Simulation summary

anatase TiO2 (I41/amd), temperature: 300, grain: 20 / Boltzmann equation in r2SCAN / average κL at 300 K (BTE, r2SCAN): 10.41 W/m-K / minimum over directions of the lattice thermal conductivity κl at 300 K from r2SCAN Boltzmann transport: 7.29 W/m-K / max-to-min anisotropy ratio of the phonon thermal conductivity at 300 K from r²SCAN BTE calculations: 1.64 / mean phonon Γ/ω at 300 K (r2SCAN BTE): 3.8 % / off-diagonal share of the lattice thermal conductivity at 300 K from r2SCAN Boltzmann transport: 6 % / r2SCAN κph at 300 K for a crystallite size of 20 nm: 5.3 W/m-K [experiment: TiO2 (anatase, I41/amd): thermal conductivity 5.7 W/(m K) (300 nm polycrystalline sputtered film, through-thickness, electrical conductivity below 3 S/m, pulsed light heating thermoreflectance)]
RuAgCu2 (P3m1) / PET-OMAD-S (machine-learned potential) / atomic volume: 13.3 Å³/atom
NaCaP (P-62m) / r2SCAN+rVV10 / Fröhlich electron–LO-phonon coupling constant α for the conduction band: 1.13 / large-polaron binding energy Ep (electrons): 39.8 meV / dimensionless Fröhlich parameter α (holes): 1.62 / binding energy of the large hole polaron: 57.6 meV / mean LO-phonon energy ELO: 35 meV / ε_static (polaron model input): 17.5
KBi (P4/mmm) / vdW-DF-cx / atomic volume: 33.0 Å³/atom